DFT results

BeP₂O₆ (beryllium metaphosphate) in C222₁ by r2SCAN => maximum clamped-ion Pockels coefficient 0.23 pm/V
Sn₆SiO₈ in F4̄3m by r2SCAN => maximum clamped-ion Pockels coefficient 1.76 pm/V, optical index n 2.24